Calculated properties

Cu2InLu2 (#127) by r2SCAN meta-GGA => ρ 10.00 g/cm3, E_compound − E_competing phases -40 meV per atom, cohesion energy 4.20 eV/atom, Fermi-level density of states 0.68 per eV per atom
Pd3SnH (Pm-3m) by r2SCAN+rVV10 => ρ 11.06 g/cm3, E_compound − E_competing phases 22 meV per atom, cohesion energy 4.23 eV/atom, Fermi-level density of states 0.56 per eV per atom
AuKSe2 (#127) by r2SCAN+rVV10 => ρ 6.09 g/cm3, E_compound − E_competing phases -54 meV per atom, cohesion energy 3.22 eV/atom
Ca2CoFeO6 (#148) by r2SCAN+U => ρ 4.57 g/cm3, E_compound − E_competing phases 59 meV per atom
LiScIr2H6 (Fm-3m) by r2SCAN meta-GGA => ρ 8.54 g/cm3, cohesion energy 3.78 eV/atom, Fermi-level density of states 0.19 per eV per atom
Br4Tl2Zn (#227) by r2SCAN+rVV10 => ρ 5.48 g/cm3, cohesion energy 2.69 eV/atom
BiSb (#38) by vdW-DF-cx => ρ 8.84 g/cm3, Fermi-level density of states 0.46 per eV per atom [experimental value: BiSb (R-3m): density = 8.392 g/cm³ (284.15 K, specific gravity of Bi-Sb alloy)]
BaFe2O4 (#46) by r2SCAN+U => ρ 4.73 g/cm3, E_compound − E_competing phases 7 meV per atom [experimental value: BaFe2O4 (hexagonal, P63/mmc): density = 4.78 g/cm³ (298 K, X-ray)]
LuS2Sr (#166) by r2SCAN meta-GGA => ρ 5.97 g/cm3, E_compound − E_competing phases 26 meV per atom, cohesion energy 5.25 eV/atom, Fermi-level density of states 0.33 per eV per atom
B1 PbSe, -0.8% biaxial strain in the (001) plane by DFT (PBEsol) => ρ 8.509 g/cm3, mean nearest-neighbour (NN) spacing 3.024 Å, smallest first-neighbour distance of lead 3.024 Å, maximum first-shell bond length around lead 3.053 Å, strain along the (001) plane normal 0.134 % [experimental value: unstrained PbSe (cubic, Fm-3m): density = 8.15 g/cm³]
CeGa8K (#123) by r2SCAN meta-GGA => ρ 5.95 g/cm3, cohesion energy 3.12 eV/atom, Fermi-level density of states 0.193 per eV per atom
B2BaO6Sn (#148) by r2SCAN+rVV10 => ρ 4.86 g/cm3, cohesion energy 6.20 eV/atom
AlGa2Ru3 (#123) by r2SCAN meta-GGA => ρ 9.70 g/cm3, E_compound − E_competing phases 0 meV per atom, cohesion energy 5.15 eV/atom, Fermi-level density of states 0.83 per eV per atom
FeZr3 (#12) by r2SCAN meta-GGA => ρ 6.77 g/cm3, E_compound − E_competing phases 77 meV per atom, cohesion energy 5.43 eV/atom, Fermi-level density of states 0.96 per eV per atom
B2IrW2 (#71) by r2SCAN meta-GGA => ρ 17.09 g/cm3, E_compound − E_competing phases 56 meV per atom, cohesion energy 7.41 eV/atom, Fermi-level density of states 0.36 per eV per atom
CoKO6Si2 (#5) by r2SCAN meta-GGA => ρ 2.70 g/cm3, E_compound − E_competing phases 107 meV per atom, cohesion energy 5.57 eV/atom